GaNbTi3 (P2_1/m, No. 11)
functional: r²SCAN
average QTAIM charge of Ti: 0.70 e
average QTAIM charge of Nb: -0.77 e
average QTAIM charge of Ga: -1.34 e

Ta3Sr4O10 (I4/mmm, No. 139)
functional: r²SCAN
400–700 nm absorption cross section per volume of a sphere in water in the small-particle limit: 20 μm²/μm³
700–1350 nm absorption cross section per volume of a sphere in water in the small-particle limit: 41 μm²/μm³

Nb8Mn3LiO16 (P3m1, No. 156)
functional: r²SCAN
mass density: 5.65 g/cm3
formation energy with respect to competing phases: 63 meV atom⁻¹
cohesive energy per atom: 6.30 eV/atom
density of states at the Fermi level: 0.13 per eV per atom

RhH3 (Cmcm, No. 63)
functional: r2SCAN+rVV10
bulk modulus B: 62 GPa